Computed values

## ordered Rb₀.₅Cs₀.₅ZnP [P-3m1, #164]
GGA-PBEsol results
remark: doubtful
static dielectric constant ε_0: 12.8

## YGa₄AlN₆ [P3m1, #156]
r²SCAN+D3(BJ) results
static dielectric constant ε_0: 11.1